HSE predicts that orthorhombic CuCdAsO4 (#63) has a theoretical minimum vertical gap between the valence and conduction bands of 1.87 eV and a theoretical E_gap with SO coupling of 1.12 eV. r²SCAN predicts that cubic Sr2AuScO6 (#225) has an n-type DOS effective mass of 4.8 m_e, an effective conduction band density of states (300 K) of 2.6e+20 cm^-3, an energy difference between the first and second conduction bands of 0.00 eV, a hole effective mass m_h* of 2.8 m_e, a m_dh* of 12 m_e and an effective density of states in the valence band at 300 K of 1e+21 cm^-3. HSE gives the (11-20) surface of ternary skutterudite Rh2Ge3Se3 (#148) (outermost layer Ge2Se2, subsurface Rh4Ge2Se2, from the bulk band edges) a surface electron affinity χ of 3.88 eV. r²SCAN gives half-Heusler YNiBi (#216) an electron effective mass of 0.62 m_e. r²SCAN predicts that HfTiO4 (I-4m2) (remark: signs depend on the cell's orientation) has a SHG coefficient d31 of 9.61 pm/V. r²SCAN gives rhombohedral Fe6Rh3N (#166) a g(E_F) of 0.68 per eV per atom. r2SCAN+rVV10 gives orthorhombic SrTeS3 (#19) an electron effective mass of 0.99 m_e. r²SCAN gives Sc2Zn3Al (P63/mmc) a principal EFG component V_zz at the Sc site of 0.49 ×10²¹ V/m², a (V_xx − V_yy)/V_zz at the Sc site of 0.00, a magnitude of e²qQ/h at the Sc site of 2.62 MHz, a highest zero-field quadrupole resonance frequency of the Sc nuclei of 0.561 MHz, a principal EFG component V_zz at the Zn site of 2.82 ×10²¹ V/m² and a (V_xx − V_yy)/V_zz at the Zn site of 0.04.